tetragonal Cs2SeI4 (I4/mmm, #139) was studied in r²SCAN+rVV10, where its volume of the conventional unit cell (14 atoms) equals 696.1 Å³ and its volume per atom equals 49.72 Å³.
L10 GaMn was studied in CHGNet 0.3.0 (machine-learned potential), where its unit cell volume equals 27.15 Å³ and its number of atoms in the cell equals 2.
tetragonal CuBaRbC4 (I4mm, #107) was studied in r²SCAN, where its cell volume V (14 atoms) equals 341.6 Å³ and its volume per atom equals 24.40 Å³.
Within MACE-MPA-0 (machine-learned potential), orthorhombic PdPt3V2 (Cmmm, #65) is found to have a unit-cell volume (12 atoms) of 176.5 Å³.
tetragonal Ir6RuTi (P4/mmm, #123) was studied in HISS, where its volume of the conventional unit cell (Z = 1) equals 110.6 Å³.
orthorhombic AlHfMg14 (Amm2, #38) was studied in r²SCAN, where its unit cell volume equals 697.6 Å³, its number of formula units Z equals 2 and its volume per atom equals 21.80 Å³.
Within rVV10, orthorhombic Al2Te5 (Cmc2_1, #36) is found to have a unit cell volume (Z = 4) of 941.7 Å³.
hexagonal Ga2Pu (P6/mmm, #191) was studied in rMS-RPBEl, where its cell volume (Z = 1) equals 59.21 Å³.
Within r²SCAN, tetragonal NpNa3F8 (I4/mmm, #139) is found to have a cell volume V of 312.7 Å³, a number of atoms in the cell of 24 and a volume per atom of 13.03 Å³.
monoclinic GaIn3N4 (Pm, #6) was studied in revPBE, where its cell volume V equals 121.6 Å³ and its number of formula units Z equals 1.
LaAu5 (F-43m) was studied in OFR2, where its cell volume (Z = 4) equals 477.1 Å³ and its volume per atom equals 19.88 Å³.
Within GGA-PBEsol, monoclinic W2Ta8Ti (C2/m, #12) is found to have a unit cell volume of 376.9 Å³ and a number of atoms in the cell of 22.
Within r²SCAN, rhombohedral SnTiF6 (R-3, #148) is found to have a volume of the conventional unit cell (hexagonal axes) of 378.2 Å³ and a number of formula units Z of 3.
Within r²SCAN, monoclinic Sn3Cs2S6 (C2/m, #12) is found to have a volume of the unit cell of 658.5 Å³, a number of formula units Z of 2 and a volume per atom of 29.93 Å³.
Within PET-OMAD-S (machine-learned potential), tetragonal PbTlBr3 (I4/mcm, #140) is found to have a unit cell volume of 731.3 Å³ and a number of formula units Z of 4.
Within GGA-PBE, rhombohedral Co7AgO8 (R-3m, #166) is found to have a volume of the unit cell (hexagonal axes) of 468.4 Å³, a number of formula units Z of 3 and a volume per atom of 9.758 Å³.